Simulation summary

## triclinic C₁₃H₁₀Ag₃As₂NO₅ (space group P1̄, No. 2)
r2SCAN+rVV10 shifted to the HSE06 gap results
n (λ = 589 nm, E at 34° to c): 1.84
refractive index n at 26° from [010] (λ = 589 nm): 1.90
refractive index for 589 nm light polarised at an angle of 38° to the a-axis: 1.97

## monoclinic C₁₆H₁₆N₂O₂Pd (space group P2₁/c, No. 14)
r2SCAN+rVV10 shifted to the HSE06 gap results
n(589 nm) nearly ⊥ ab: 1.73
refractive index at 589 nm for light polarized along b: 1.98
refractive index for 589 nm light polarised at an angle of 7° to the a-axis: 2.48

## monoclinic RbCoRhSe₃ (space group P2₁/m, No. 11)
r2SCAN shifted to the HSE06 gap results
refractive index for 589 nm light polarised at an angle of 28° to the a-axis: 2.76
n (λ = 589 nm, E at 55° to c): 3.77
refractive index n at 14° from [010] (λ = 589 nm): 3.87

## monoclinic C₁₁H₁₃N₃O₃ (space group P2₁, No. 4)
r2SCAN+rVV10 shifted to the HSE06 gap results
n (λ = 589 nm, E nearly ⊥ bc): 1.58
refractive index at 589 nm for light polarized along b: 1.93
n (λ = 589 nm, E at 7° to c): 2.00

## Ag3(PF6)F2 (space group C222)
r2SCAN+rVV10 shifted to the HSE06 gap results
index of refraction along a at a wavelength of 589 nm: 1.60
refractive index at 589 nm for light polarized along b: 1.60
refractive index along the c axis at 589 nm: 1.61

## TlLu2F7 (space group Cmmm)
r2SCAN shifted to the HSE06 gap results
index of refraction along a at a wavelength of 589 nm: 1.60
refractive index at 589 nm for light polarized along b: 1.61
refractive index along the c axis at 589 nm: 1.61

## NaNpO2(CO3) (space group Pmn21)
r2SCAN shifted to the HSE06 gap results
index of refraction along a at a wavelength of 589 nm: 1.66
refractive index at 589 nm for light polarized along b: 1.62
refractive index along the c axis at 589 nm: 1.79

## tetragonal SrZnO₂ (space group I4̄2d, No. 122)
r2SCAN shifted to the HSE06 gap results
real part of the refractive index at 589 nm with the electric field perpendicular to c: 1.95
refractive index along the c axis at 589 nm: 1.88

## monoclinic Ba₂Rh₃O₈ (space group C2/m, No. 12)
r2SCAN shifted to the HSE06 gap results
refractive index n at 29° from [010] (λ = 589 nm): 2.69
refractive index for 589 nm light polarised at an angle of 26° to the a-axis: 1.97
n (λ = 589 nm, E at 22° to c): 3.56

## Li2FeF5 (space group C2/c)
r2SCAN+U shifted to the HSE06 gap results
n (λ = 589 nm, E at 14° to c): 1.48
refractive index for 589 nm light polarised at an angle of 35° to the a-axis: 1.52
refractive index at 589 nm for light polarized along b: 1.53

## C4H10ClNO (space group P-1)
r2SCAN+rVV10 shifted to the HSE06 gap results
principal refractive index at 589 nm approximately along b*: 1.59
n (λ = 589 nm, E at 48° to c): 1.61
refractive index for 589 nm light polarised at an angle of 33° to the a-axis: 1.62

## monoclinic AgInGe₂O₆ (space group C2/c, No. 15)
r2SCAN shifted to the HSE06 gap results
refractive index for 589 nm light polarised at an angle of 38° to the a-axis: 1.94
refractive index at 589 nm for light polarized along b: 1.99
n (λ = 589 nm, E at 47° to c): 2.01

## RbLi(BH4)2 (space group Cmc21)
r2SCAN shifted to the HSE06 gap results
index of refraction along a at a wavelength of 589 nm: 1.59
refractive index at 589 nm for light polarized along b: 1.57
refractive index along the c axis at 589 nm: 1.58

## tetragonal SnSb₄O₁₂ (space group I4/mmm, No. 139)
r2SCAN shifted to the HSE06 gap results
real part of the refractive index at 589 nm with the electric field perpendicular to c: 2.02
refractive index along the c axis at 589 nm: 2.05

## triclinic K₄GeSiSe₆ (space group P1, No. 1)
r2SCAN+rVV10 shifted to the HSE06 gap results
refractive index for 589 nm light polarised at an angle of 15° to the a-axis: 2.10
refractive index n at 32° from [010] (λ = 589 nm): 2.23
n (λ = 589 nm, E at 31° to c): 2.23

## triclinic C₁₃H₁₆I₂N₄O (space group P1̄, No. 2)
r2SCAN+rVV10 shifted to the HSE06 gap results
n (λ = 589 nm, E at 17° to c): 1.76
refractive index n at 23° from [010] (λ = 589 nm): 2.02
refractive index for 589 nm light polarised at an angle of 33° to the a-axis: 2.13

## tetragonal CuN₃ (space group I4₁/amd, No. 141)
r2SCAN+rVV10 shifted to the HSE06 gap results
real part of the refractive index at 589 nm with the electric field perpendicular to c: 2.48
refractive index along the c axis at 589 nm: 3.72

## AgInS2 (space group R3m)
r2SCAN shifted to the HSE06 gap results
real part of the refractive index at 589 nm with the electric field perpendicular to c: 2.88
refractive index along the c axis at 589 nm: 3.08
observed: AgInS2 (chalcopyrite, I-42d): refractive index 2.5

## rhombohedral NaSr₃RuO₆ (space group R3̄c, No. 167)
r2SCAN shifted to the HSE06 gap results
real part of the refractive index at 589 nm with the electric field perpendicular to c: 2.22
refractive index along the c axis at 589 nm: 2.21

## NaLa2AgSe4 (space group P2/m)
r2SCAN+rVV10 shifted to the HSE06 gap results
RI (589 nm, ⊥ bc plane): 2.67
refractive index along the c axis at 589 nm: 2.82
refractive index at 589 nm for light polarized along b: 2.83

## rhombohedral PrHBrCl (space group R3m, No. 160)
r2SCAN+rVV10 shifted to the HSE06 gap results
real part of the refractive index at 589 nm with the electric field perpendicular to c: 2.11
refractive index along the c axis at 589 nm: 1.97

## K3NaPu2O6 (space group C2/c)
r2SCAN shifted to the HSE06 gap results
n(589 nm) nearly ⊥ ab: 1.79
refractive index at 589 nm for light polarized along b: 2.04
refractive index for 589 nm light polarised at an angle of 3° to the a-axis: 2.11

## monoclinic GaUBr₆ (space group C2/m, No. 12)
r2SCAN+rVV10 shifted to the HSE06 gap results
n (λ = 589 nm, E at 18° to c): 1.45
refractive index n at 9° from [010] (λ = 589 nm): 2.22
refractive index for 589 nm light polarised at an angle of 35° to the a-axis: 2.52

## orthorhombic BiSc₂TaO₈ (space group Cmmm, No. 65)
r2SCAN shifted to the HSE06 gap results
index of refraction along a at a wavelength of 589 nm: 2.44
refractive index at 589 nm for light polarized along b: 2.11
refractive index along the c axis at 589 nm: 2.39

## monoclinic Ba₄PdRe₂O₁₂ (space group C2/m, No. 12)
r2SCAN shifted to the HSE06 gap results
n (λ = 589 nm, E nearly ⊥ bc): 2.44
n (λ = 589 nm, E at 3° to c): 2.61
refractive index at 589 nm for light polarized along b: 2.61

## monoclinic NaBiGeS₃ (space group P2₁/m, No. 11)
r2SCAN shifted to the HSE06 gap + SOC results
refractive index for 589 nm light polarised at an angle of 36° to the a-axis: 2.96
n (λ = 589 nm, E at 52° to c): 3.51
refractive index at 589 nm for light polarized along b: 4.09

## tetragonal Tl₃Hg₂Cl₇ (space group I4/mmm, No. 139)
r2SCAN+rVV10 shifted to the HSE06 gap results
real part of the refractive index at 589 nm with the electric field perpendicular to c: 2.17
refractive index along the c axis at 589 nm: 2.30

## tetragonal ThPaSbN₂ (space group I4mm, No. 107)
r2SCAN shifted to the HSE06 gap results
real part of the refractive index at 589 nm with the electric field perpendicular to c: 4.05
refractive index along the c axis at 589 nm: 4.40

## trigonal Cu₂ScInO₄ (space group P3̄m1, No. 164)
r2SCAN shifted to the HSE06 gap results
real part of the refractive index at 589 nm with the electric field perpendicular to c: 2.25
refractive index along the c axis at 589 nm: 2.06

## monoclinic Rb₃Dy₂HoO₆ (space group C2/m, No. 12)
r2SCAN shifted to the HSE06 gap results
RI (λ = 589 nm, ⊥ ab plane): 1.81
index of refraction along a at a wavelength of 589 nm: 1.88
refractive index at 589 nm for light polarized along b: 1.88

## orthorhombic Na₂TlCrF₈ (space group Cmmm, No. 65)
r2SCAN+U shifted to the HSE06 gap results
index of refraction along a at a wavelength of 589 nm: 1.56
refractive index at 589 nm for light polarized along b: 1.46
refractive index along the c axis at 589 nm: 1.56

## triclinic C₃₀H₃₀ClNO₆S (space group P1, No. 1)
r2SCAN+rVV10 shifted to the HSE06 gap results
refractive index for 589 nm light polarised at an angle of 45° to the a-axis: 1.62
refractive index n at 13° from [010] (λ = 589 nm): 1.77
n (λ = 589 nm, E at 40° to c): 1.86